Calculated properties

Task: estimate the r²SCAN with HSE06 band edges result for the point defect Zn_{Ge} in stannite copper zinc germanium sulfide (remark: further charges may be stable).
Answer: unpaired electrons (charge -1) 1 and unpaired electrons (charge -2) 0.00

Q: What does r²SCAN with HSE06 band edges give for the point defect Sc_{Mg} in B3 magnesium sulfide (remark: further charges may be stable)?
A: The unpaired electrons (charge +1) is 0.00 and the unpaired electrons (charge 0) is 1.

Task: estimate the r²SCAN with HSE06 band edges result for N on O's site in BaSi2O5 (space group C2/c) (site 8f at 0.24 0.44 0.78).
Answer: unpaired electrons (charge +1) 2, unpaired electrons (charge 0) 1 and unpaired electrons (charge -1) 0.00

Task: estimate the r²SCAN with HSE06 band edges result for the point defect Mo_{V} in Ag₂VO₆As (space group P-1) (remark: further charges may be stable).
Answer: unpaired electrons (charge +1) 0.00 and unpaired electrons (charge 0) 1

Q: What does r²SCAN+rVV10 with HSE06 band edges give for Mg vacancy in SrCaMgSbAs (space group Cmc21)?
A: The unpaired electrons (charge +4) is 0.00, the unpaired electrons (charge +3) is 1, the unpaired electrons (charge +2) is 0.00 and the unpaired electrons (charge -2) is 0.00.